According to r2SCAN+rVV10 shifted to the HSE06 gap, KBaAsS3 (P2_1/c, no. 14) has a refractive index at 589 nm approximately along c* of 2.26, a refractive index at 589 nm for light polarized along b of 2.29 and a refractive index n at 3° from [100] (λ = 589 nm) of 2.35.
At the r2SCAN with HSE06 band edges level, Sn_Bi in Bi3SbO7 (P-1, no. 2) (site multiplicity 2, Wyckoff letter i, coordinates 0.26, 0.54, 0.37) shows a zero-phonon line energy E_ZPL for capture of an electron by the defect with charge 0 of 2.06 eV, a relaxation energy for electron capture in charge state 0 of 1.12 eV, an average phonon energy ⟨ħω⟩ for electron trapping at a defect of charge 0 of 46 meV, a lower bound on the Huang–Rhys factor S for electron capture in charge state 0 of 24.5, a classical barrier for nonradiative electron capture in the 0 charge state of 0.20 eV and a luminescence band maximum for radiative capture of an electron by the defect with charge 0 of 0.94 eV.
At the r2SCAN+U level, RaMn(AsO4)2 (C2/m, no. 12) shows a Mn 3d electron count per atom (filled states) of 4.7, a band center ε_3d − E_VBM of occupied Mn states of -3.99 eV, an As 4s electron count per atom (filled states) of 0.5, a band center ε_4s − E_VBM of occupied As states of -8.55 eV, an As 4p electron count per atom (filled states) of 1.2 and a band center ε_4p − E_VBM of occupied As states of -4.64 eV.
At the r2SCAN+rVV10 level, PtGeTe (P2_13, no. 198) shows an average volume per atom of 20.6 Å³ per atom.
According to r2SCAN+rVV10, F-43m CdS(110) grown on P-4m2 InGaP2(100) [zincblende (110)], lattice match 3 has an interface separation work (W_sep) of 0.70 J/m², a distance between the closest film and substrate atoms of 2.14 Å and an interface dipole Δ of 0.10 eV.
According to r2SCAN meta-GGA, Ba2Au6SnSi (R-3m, no. 166) has a density of states at the Fermi energy including spin-orbit interaction of 0.37 per eV per atom.
According to r2SCAN meta-GGA, yttrium orthoscandate (Pnma, no. 62) has a Fröhlich α (electrons) of 4.78, a conduction-band polaron binding energy of 369 meV, a Fröhlich polaron coupling constant for holes of 3.28, a polaron binding energy Ep (holes) of 249 meV and an average energy of the polar longitudinal-optic modes of 71 meV.
According to r2SCAN+U, TiV3O9 (Cc, no. 9) has an E_f of -2.53 eV atom⁻¹.
According to r2SCAN+rVV10 and r2SCAN, Ca2TeSe (R-3m, no. 166) has a frequency of the most intense IR-active phonon of 172 cm⁻¹, an intensity of the strongest infrared line of 757 km/mol, a total infrared absorption intensity of 1142 km/mol and a highest polar LO phonon frequency of 246 cm⁻¹.
At the r2SCAN+rVV10 level, BaSr3Si2 (Pmn2_1, no. 31) shows a mass per unit volume of 3.69 g/cm³, a decomposition energy (negative if stable) of 3 meV/atom and a cohesion energy of 3.43 eV atom⁻¹.
At the PBEsol+DMFT level, Fe12Si3Ge (Pm-3m, no. 221) shows a largest persistent d-electron local moment in the paramagnet of 2.328 μ_B and a largest instantaneous d-electron local moment of 2.595 μ_B.
At the r2SCAN meta-GGA level, SrAgZnSi2 (I-4m2, no. 119) shows a g(EF) of 0.22 per eV per atom.